r²SCAN predicts that GaPd$_3$La$_2$ (space group Fmmm, #69) has a reflectance (λ = 450 nm) of 47 %, a reflectance (λ = 550 nm) of 44 %, a reflectance (λ = 633 nm) of 49 % and a reflectance (λ = 650 nm) of 51 %.

r²SCAN gives Mo$_6$V (space group R$\bar{3}$m, #166) a reflectance (λ = 450 nm) of 58 %, a reflectance (λ = 550 nm) of 59 %, a reflectance (λ = 633 nm) of 61 % and a reflectance (λ = 650 nm) of 61 %.

r²SCAN gives SnZnCo$_2$ (space group Fm$\bar{3}$m, #225) a reflectance (λ = 450 nm) of 38 %, a reflectance (λ = 550 nm) of 47 %, a reflectance (λ = 633 nm) of 47 % and a reflectance (λ = 650 nm) of 47 %.

r2SCAN+rVV10 predicts that Ba3SnN (space group P63/mmc) has a reflectance (λ = 450 nm) of 29 %, a reflectance (λ = 550 nm) of 31 %, a reflectance (λ = 633 nm) of 34 % and a reflectance (λ = 650 nm) of 33 %.

r²SCAN gives Sn$_3$Ni$_2$Sr$_3$ (space group C2/m, #12) a reflectance (λ = 450 nm) of 40 %, a reflectance (λ = 550 nm) of 48 %, a reflectance (λ = 633 nm) of 56 % and a reflectance (λ = 650 nm) of 56 %.

r²SCAN predicts that Zn$_3$IrCa$_3$ (space group C2/m, #12) has a reflectance (λ = 450 nm) of 54 %, a reflectance (λ = 550 nm) of 54 %, a reflectance (λ = 633 nm) of 58 % and a reflectance (λ = 650 nm) of 59 %.

r²SCAN predicts that Al$_2$BaGe$_2$ (space group I4/mmm, #139) has a reflectance (λ = 450 nm) of 51 %, a reflectance (λ = 550 nm) of 47 %, a reflectance (λ = 633 nm) of 42 % and a reflectance (λ = 650 nm) of 41 %.

r²SCAN gives GaZn$_{15}$ (space group P$\bar{6}$m2, #187) a reflectance (λ = 450 nm) of 83 %, a reflectance (λ = 550 nm) of 78 %, a reflectance (λ = 633 nm) of 75 % and a reflectance (λ = 650 nm) of 74 %.

r²SCAN gives YFe2P2 (space group I4/mmm) a reflectance (λ = 450 nm) of 39 %, a reflectance (λ = 550 nm) of 44 %, a reflectance (λ = 633 nm) of 49 % and a reflectance (λ = 650 nm) of 50 %.

r²SCAN predicts that In$_6$Au$_3$Ca$_2$ (space group P$\bar{6}$2m, #189) has a reflectance (λ = 450 nm) of 58 %, a reflectance (λ = 550 nm) of 62 %, a reflectance (λ = 633 nm) of 58 % and a reflectance (λ = 650 nm) of 59 %.

r²SCAN predicts that Mg5IrPt4 (space group P4/mmm) has a reflectance (λ = 450 nm) of 61 %, a reflectance (λ = 550 nm) of 68 %, a reflectance (λ = 633 nm) of 70 % and a reflectance (λ = 650 nm) of 70 %.

r²SCAN gives ordered Hf$_{0.75}$Zr$_{0.25}$ (space group P6$_3$/mmc, #194) a reflectance (λ = 450 nm) of 58 %, a reflectance (λ = 550 nm) of 60 %, a reflectance (λ = 633 nm) of 55 % and a reflectance (λ = 650 nm) of 55 %.

r²SCAN gives In$_2$CuCa (space group Cmcm, #63) a reflectance (λ = 450 nm) of 59 %, a reflectance (λ = 550 nm) of 61 %, a reflectance (λ = 633 nm) of 56 % and a reflectance (λ = 650 nm) of 56 %.

r²SCAN predicts that Au$_5$AgCu$_6$ (space group Cmmm, #65) has a reflectance (λ = 450 nm) of 53 %, a reflectance (λ = 550 nm) of 64 %, a reflectance (λ = 633 nm) of 74 % and a reflectance (λ = 650 nm) of 77 %.

r²SCAN predicts that CuMoTi$_2$ (space group P4/mmm, #123) has a reflectance (λ = 450 nm) of 58 %, a reflectance (λ = 550 nm) of 57 %, a reflectance (λ = 633 nm) of 56 % and a reflectance (λ = 650 nm) of 56 %.

r²SCAN gives Rh$_2$NiCaC (space group P4/mmm, #123) a reflectance (λ = 450 nm) of 49 %, a reflectance (λ = 550 nm) of 57 %, a reflectance (λ = 633 nm) of 63 % and a reflectance (λ = 650 nm) of 63 %.

r²SCAN predicts that In$_2$Pt$_8$Mg (space group Immm, #71) has a reflectance (λ = 450 nm) of 56 %, a reflectance (λ = 550 nm) of 60 %, a reflectance (λ = 633 nm) of 64 % and a reflectance (λ = 650 nm) of 64 %.

r2SCAN+rVV10 gives PdSe$_2$ (space group Cmce, #64) a reflectance (λ = 450 nm) of 62 %, a reflectance (λ = 550 nm) of 58 %, a reflectance (λ = 633 nm) of 59 % and a reflectance (λ = 650 nm) of 59 %.

r²SCAN gives CuPd$_2$Si$_4$ (space group R$\bar{3}$m, #166) a reflectance (λ = 450 nm) of 53 %, a reflectance (λ = 550 nm) of 54 %, a reflectance (λ = 633 nm) of 55 % and a reflectance (λ = 650 nm) of 56 %.

r²SCAN gives GaMn$_3$C (space group Pm$\bar{3}$m, #221) a reflectance (λ = 450 nm) of 47 %, a reflectance (λ = 550 nm) of 48 %, a reflectance (λ = 633 nm) of 52 % and a reflectance (λ = 650 nm) of 53 %.

r²SCAN gives Pt$_3$RhSr$_2$As$_4$ (space group P$\bar{4}$m2, #115) a reflectance (λ = 450 nm) of 34 %, a reflectance (λ = 550 nm) of 45 %, a reflectance (λ = 633 nm) of 55 % and a reflectance (λ = 650 nm) of 57 %.

r²SCAN gives Ga$_3$RuSc (space group Pm$\bar{3}$m, #221) a reflectance (λ = 450 nm) of 48 %, a reflectance (λ = 550 nm) of 55 %, a reflectance (λ = 633 nm) of 55 % and a reflectance (λ = 650 nm) of 54 %.

r²SCAN gives Au$_2$Cu$_4$Sr$_3$ (space group C2/m, #12) a reflectance (λ = 450 nm) of 48 %, a reflectance (λ = 550 nm) of 47 %, a reflectance (λ = 633 nm) of 51 % and a reflectance (λ = 650 nm) of 51 %.

r²SCAN predicts that Mo$_2$ZrB$_4$ (space group Immm, #71) has a reflectance (λ = 450 nm) of 50 %, a reflectance (λ = 550 nm) of 55 %, a reflectance (λ = 633 nm) of 61 % and a reflectance (λ = 650 nm) of 60 %.

r²SCAN gives dhcp Al (space group P63/mmc) a reflectance (λ = 450 nm) of 92 %, a reflectance (λ = 550 nm) of 92 %, a reflectance (λ = 633 nm) of 92 % and a reflectance (λ = 650 nm) of 92 %.

r²SCAN predicts that Ta$_4$CuSe$_8$ (space group P6$_3$/mmc, #194) has a reflectance (λ = 450 nm) of 36 %, a reflectance (λ = 550 nm) of 31 %, a reflectance (λ = 633 nm) of 30 % and a reflectance (λ = 650 nm) of 29 %.

r²SCAN predicts that Sc6RhAg5 (space group Cmmm) has a reflectance (λ = 450 nm) of 34 %, a reflectance (λ = 550 nm) of 33 %, a reflectance (λ = 633 nm) of 49 % and a reflectance (λ = 650 nm) of 51 %.

r²SCAN predicts that Zr$_2$ScYP$_4$ (space group P2/m, #10) has a reflectance (λ = 450 nm) of 41 %, a reflectance (λ = 550 nm) of 35 %, a reflectance (λ = 633 nm) of 32 % and a reflectance (λ = 650 nm) of 31 %.

r²SCAN predicts that Rh$_4$ZrHf$_2$Si$_4$ (space group Immm, #71) has a reflectance (λ = 450 nm) of 50 %, a reflectance (λ = 550 nm) of 50 %, a reflectance (λ = 633 nm) of 51 % and a reflectance (λ = 650 nm) of 51 %.

r²SCAN predicts that ordered TaW$_{0.75}$Mo$_{0.25}$ (space group Pmmm, #47) has a reflectance (λ = 450 nm) of 49 %, a reflectance (λ = 550 nm) of 48 %, a reflectance (λ = 633 nm) of 54 % and a reflectance (λ = 650 nm) of 56 %.

r²SCAN gives Nb$_4$TaSr$_2$O$_9$ (space group P4/mmm, #123) a reflectance (λ = 450 nm) of 23 %, a reflectance (λ = 550 nm) of 39 %, a reflectance (λ = 633 nm) of 31 % and a reflectance (λ = 650 nm) of 31 %.

r²SCAN predicts that Al$_2$CoLa$_5$ (space group Pbam, #55) has a reflectance (λ = 450 nm) of 60 %, a reflectance (λ = 550 nm) of 58 %, a reflectance (λ = 633 nm) of 56 % and a reflectance (λ = 650 nm) of 57 %.